formula; symmetry; functional; remark; result
ScSi2Zr2; #127; r2SCAN; -; volume of the unit cell (Z = 2) 188.0 Å³
TlAlSb2; P-4m2; PBE; -; "volume of the unit cell 138.5 Å³; number of atoms in the cell 4"
N2O2Sc2Ti; #187; MACE-MPA-0 (machine-learned potential); -; "volume of the unit cell 83.59 Å³; number of atoms in the cell 7"
BO3Tl3; #176; r2SCAN; -; "volume of the unit cell 281.0 Å³; number of atoms in the cell 14"
BiCs2Li; #63; r2SCAN+rVV10; -; volume of the unit cell (Z = 4) 712.3 Å³
CrMnN4Sc2; #5; HSE06+D3; -; volume of the unit cell (Z = 4) 317.4 Å³
O3PbTi; #140; PBEsol; -; volume of the unit cell (20 atoms) 241.1 Å³
C2SbSnZr4; #187; PBEsol; -; "volume of the unit cell 140.5 Å³; number of formula units Z 1"
BeCdSeTe; #156; PBEsol; -; "volume of the unit cell 200.4 Å³; number of atoms in the cell 8"
BiBrMgO2; #11; vdW-DF3-opt2; -; volume of the unit cell (Z = 2) 194.8 Å³
O4PbRb4; #2; r2SCAN; -; "volume of the unit cell 421.6 Å³; number of formula units Z 2"
Co2Ga4IrNi; #166; HSE06; doubtful; "volume of the unit cell (hexagonal axes) 308.9 Å³; number of atoms in the cell 24"
Ir2CuGa; Fm-3m; MS0; -; "volume of the unit cell (Z = 4) 207.5 Å³; volume per atom 12.97 Å³"
AlC4N8Nb; #13; r2SCAN+D4; -; "volume of the unit cell 372.7 Å³; number of formula units Z 2"
NaCaB5O6(OH)6·5H2O; P-1; vdW-DF2; -; "volume of the unit cell 712.8 Å³; number of formula units Z 2; volume per atom 8.910 Å³"
Ge2SnZr; #194; r2SCAN; -; "volume of the unit cell 190.5 Å³; number of atoms in the cell 8"
AlGa3SSe2Te; #6; HSE06+D3(BJ); -; "volume of the unit cell 196.1 Å³; number of formula units Z 1"
NiS2; #58; r2SCAN; -; "volume of the unit cell 93.78 Å³; number of formula units Z 2"
RbLuNiO3; Cmcm; r2SCAN+U; -; "volume of the unit cell 394.6 Å³; number of formula units Z 4; volume per atom 16.44 Å³"
Mg(OH)2·H2O; #1; vdW-DF-cx; -; "volume of the unit cell 63.04 Å³; number of formula units Z 1"
Bi3La; #221; PET-MAD-S 1.6 (machine-learned potential); -; "volume of the unit cell 124.0 Å³; number of atoms in the cell 4"
Au3Si; P63/mmc; PBEsol; -; "volume of the unit cell 133.8 Å³; number of atoms in the cell 8"
ClCsF6; #148; r2SCAN+D3(BJ)-ATM; -; volume of the unit cell (hexagonal axes, 24 atoms) 405.1 Å³
NpO6V2; #12; r2SCAN+U; -; "volume of the unit cell 211.0 Å³; number of formula units Z 2; volume per atom 11.72 Å³"